MACE-MPA-0 (machine-learned potential) gives monoclinic Pb5Se5O in No. 12 a unit-cell volume of 636.0 Å³ and a number of formula units Z of 2.

GFN1-xTB (tight binding) predicts that gallium(III) nitride has a unit-cell volume of 51.83 Å³ and a number of atoms in the cell of 4.

DFT (PBE) gives Nb2CSn MAX phase a unit-cell volume of 129.4 Å³ and a number of atoms in the cell of 8.

DFT (r2SCAN) gives rhombohedral indium telluride In3Te2 in No. 166 a unit-cell volume (hexagonal axes) of 466.4 Å³, a number of formula units Z of 3 and a volume per atom of 31.09 Å³.

DFT (r2SCAN) predicts that tetragonal strontium cobalt boride SrCo2B2 in No. 139 has a unit cell volume of 136.3 Å³ and a number of atoms in the cell of 10.

PET-OMat-S (machine-learned potential) gives NbV7C8 in P3m1 a unit cell volume (Z = 1) of 165.8 Å³.

DFT (LDA) gives YHBrI in R3m a unit cell volume (hexagonal axes) of 271.3 Å³, a number of atoms in the cell of 12 and a volume per atom of 22.61 Å³.

hybrid DFT (HSE06) predicts that tetragonal intermetallic AuInAg2 in No. 99 has a cell volume V (Z = 1) of 75.92 Å³ and a volume per atom of 18.98 Å³.

rev-vdW-DF2 predicts that fluorite-type PtSn2 in Fm-3m has a volume of the conventional unit cell of 287.2 Å³, a number of atoms in the cell of 12 and a volume per atom of 23.93 Å³.

DFT (r2SCAN) predicts that orthorhombic intermetallic SrRhAl4 in No. 51 has a volume of the unit cell of 236.9 Å³ and a number of formula units Z of 2.

r2SCAN+U predicts that triclinic lithium nickel gallium oxide Li2NiGaO4 in No. 2 has a cell volume of 68.88 Å³ and a number of formula units Z of 1.

DFT (r2SCAN) gives tetragonal intermetallic Nb4FeBi2 in No. 140 a volume of the conventional unit cell of 565.3 Å³ and a number of atoms in the cell of 28.

MACE-MPA-0 (machine-learned potential) gives MgPt4Ni4 in I4/mmm a volume of the unit cell of 246.7 Å³ and a number of formula units Z of 2.

DFT (r2SCAN) gives LuAlO3 in P63cm a cell volume of 337.2 Å³, a number of formula units Z of 6 and a volume per atom of 11.24 Å³.

SevenNet-0 (machine-learned potential) gives hexagonal titanium gold indium carbide Ti4AuInC2 in No. 187 a unit cell volume of 118.7 Å³ and a number of formula units Z of 1.

DFT (PBEsol) predicts that tetragonal intermetallic Ag6Zn7 in No. 139 has a conventional cell volume (Z = 2) of 391.0 Å³ and a volume per atom of 15.04 Å³.

DFT (PBEsol) predicts that rhombohedral Al2AsSb in No. 160 has a volume of the unit cell (hexagonal axes, 12 atoms) of 312.6 Å³.

DFT (PBEsol) gives orthorhombic intermetallic Zr2Co2Cu in No. 71 a conventional cell volume (Z = 2) of 149.0 Å³.

DFT (r2SCAN) gives trigonal Cd2Hg2SeTe3 in No. 156 a volume of the unit cell of 272.0 Å³ and a number of atoms in the cell of 8.

DFT (LDA) gives InB3Sb2As2 in R3m a unit cell volume (hexagonal axes) of 447.4 Å³, a number of atoms in the cell of 24 and a volume per atom of 18.64 Å³.

MACE-MPA-0 (machine-learned potential) predicts that Au4SbPBi2 in I-4 has a unit cell volume of 413.4 Å³ and a number of formula units Z of 2.

r2SCAN+rVV10 gives orthorhombic boron trioxide in No. 63 a unit cell volume of 189.8 Å³, a number of atoms in the cell of 20 and a volume per atom of 9.490 Å³.

r2SCAN+U predicts that Sr2CoMoO6 in P21/c has a unit cell volume (20 atoms) of 248.0 Å³ and a volume per atom of 12.40 Å³.

DFT (PBEsol) gives orthorhombic intermetallic VMnCo6 in No. 38 a unit cell volume (16 atoms) of 162.6 Å³.